* LiRh (P-6m2): r²SCAN+rVV10 volume of the conventional unit cell 25.98 Å³, number of atoms in the cell 2
* ScZrRh2 (P4/mmm): MACE-MPA-0 (machine-learned potential) volume of the conventional unit cell 69.72 Å³, number of formula units Z 1, volume per atom 17.43 Å³
* ordered Ga0.75Al0.25Sb (Amm2): DFT (PBEsol) volume of the conventional unit cell 458.9 Å³, number of atoms in the cell 16
* Sn2Si3Se6 (C2): DFT (PBEsol) volume of the conventional unit cell (Z = 2) 504.4 Å³, volume per atom 22.93 Å³
* K6Na6C28H9 (P3): r²SCAN+rVV10 volume of the conventional unit cell 634.1 Å³, number of formula units Z 1, volume per atom 12.94 Å³
* Au2GaSn2 (Cmc21): MACE-MPA-0 (machine-learned potential) volume of the conventional unit cell 503.5 Å³, number of atoms in the cell 20
* gallium(II) sulfide (R3m): PET-OMat-S+D3(BJ) (machine-learned potential) volume of the conventional unit cell (hexagonal axes) 256.7 Å³, number of formula units Z 6, volume per atom 21.40 Å³
* Ag2HgSiTe3Se (P1): r²SCAN+rVV10 volume of the conventional unit cell (8 atoms) 231.6 Å³